Simulation summary

| formula | symmetry | functional | result |
|---|---|---|---|
| triclinic CsScSn2F8 | P-1 | r2SCAN shifted to the HSE06 gap | real part of the refractive index at 589 nm with the electric field 41° off the b axis 1.60; 589 nm refractive index along an indicatrix axis inclined at 46° to a 1.66; refractive index (589 nm, nearly ⊥ ab plane) 1.83 |
| monoclinic CsFeUN3 | P21/m | r2SCAN shifted to the HSE06 gap | refractive index at 589 nm at 52° to the c axis 2.15; 589 nm refractive index along an indicatrix axis inclined at 33° to a 2.19; real part of the refractive index at 589 nm with the electric field 13° off the b axis 2.62 |